r²SCAN+rVV10 with HSE06 band edges predicts that Se vacancy in Cd4BeSe5 in I-4 (site 2c at 0 0.5 0.25, in the growth that favours it most) has an E_f(q = +2, EF = E_VBM) of -0.39 eV, an E_f(q = +1, EF = E_VBM) of 0.97 eV, an E_f(q = 0, EF = E_VBM) of 1.42 eV, an E_f(q = -1, EF = E_VBM) of 3.51 eV and an E_f(q = -2, EF = E_VBM) of 5.80 eV. r²SCAN+rVV10 with HSE06 band edges gives V_Te in Sr3TeS2 in Immm (in the growth that favours it most) (remark: further charges may be stable) an E_f(q = +2, EF = E_VBM) of -3.00 eV, an E_f(q = +1, EF = E_VBM) of -2.02 eV and an E_f(q = 0, EF = E_VBM) of 0.16 eV. r²SCAN with HSE06 band edges gives Mg_Ga in AgGaGeS4 in I-4 (in the growth that favours it most) (remark: further charges may be stable) an E_f(q = +1, EF = E_VBM) of 1.48 eV, an E_f(q = 0, EF = E_VBM) of 1.35 eV and an E_f(q = -1, EF = E_VBM) of 1.92 eV. r²SCAN+rVV10 with HSE06 band edges predicts that Ga_In in InGaS3 in Cmc2_1 (in the growth that favours it most) has an E_f(q = +4, EF = E_VBM) of 0.38 eV, an E_f(q = +2, EF = E_VBM) of 0.10 eV, an E_f(q = +1, EF = E_VBM) of 0.15 eV, an E_f(q = 0, EF = E_VBM) of 0.40 eV, an E_f(q = -1, EF = E_VBM) of 3.31 eV and an E_f(q = -2, EF = E_VBM) of 6.54 eV.